Formula & Space group & Method & Sunlight absorbed by an opaque piece [%] & Daylight through a 10 nm film [%] & Width of hyperbolic range [eV] & Mean interband ε2 from 800 to 2500 nm \\
\hline
ZnCrN2 & I-42d & DFT (r2SCAN) & 64 & 49 & 0.00 & 9.8 \\
In$_2$AuCuSe$_4$ & I$\bar{4}$2m, #121 & r2SCAN+rVV10 & 71 & 60 & 0.00 & 4.5 \\
Sr6Sn2Ge & P-62m & DFT (r2SCAN) & 55 & 27 & 0.00 & 6.0 \\
Hg3ZnSe4 & I-42m & r2SCAN+rVV10 & 70 & 49 & 0.00 & 3.1 \\